First-principles data

At the r²SCAN level, Ca2ScIr7P3 (Cm) shows a formation energy of -0.87 eV per atom. According to revTPSS, thorium oxytelluride (ThOTe) (P4/nmm) has a formation energy of -2.70 eV per atom. According to rSCAN, palladium silicide (Pd2Si) (P4/nmm) has a formation energy of -0.61 eV per atom. As measured, Pd2Si (P-62m) has a formation enthalpy of -240.2 kJ/mol. According to r2SCAN+U+rVV10, Tl2CuCl2F2 (Cmce) has a formation energy of -1.47 eV per atom. At the r²SCAN level, Nb2MnCo3 (P6_3/mmc) shows a formation energy of -0.08 eV per atom. At the r2SCAN+SOC level, SrLaRu2Ge2 (P4mm) (remark: doubtful: it includes the strain energy of another functional's geometry) shows a formation energy of -0.63 eV per atom. At the GGA-PBEsol level, Cd5ZnS3Se3 (R3) shows a formation energy of -0.61 eV per atom. At the r2SCAN+rVV10 level, CdCl2·2H2O (C2/m) shows a formation energy of -1.18 eV per atom. At the TPSS level, magnesium titanate (MgTiO3) (I4/m) (remark: doubtful: it includes the strain energy of another functional's geometry) shows a formation energy of -2.85 eV per atom. When MgTiO3 (R-3) is measured, the formation enthalpy is -1573.6 kJ/mol. According to LDA, C14H10P2 (P2_1/c) (remark: doubtful: it includes the strain energy of another functional's geometry) has a formation energy of 0.07 eV per atom. According to r2SCAN+rVV10, a random substitutional alloy of Nb0.222Ta0.778S3 (P2_1/m) has a formation energy of -0.97 eV per atom. According to r²SCAN, Rh2Ga2Ge (P-3m1) has a formation energy of -0.51 eV per atom. According to r²SCAN, scheelite lutetium orthovanadate has a formation energy of -3.23 eV per atom. According to r2SCAN+rVV10, RuIrTaSe6 (Cm) has a formation energy of -0.63 eV per atom. According to r²SCAN, CuPd3Te6 (R3) has a formation energy of -0.22 eV per atom. According to GGA-PBEsol, AgAuZnCl4 (I-4) has a formation energy of -0.57 eV per atom.